DFT results

* rhombohedral Cd3 Ga3 V1 in R-3m: GAM volume per atom 19.9 Å^3/atom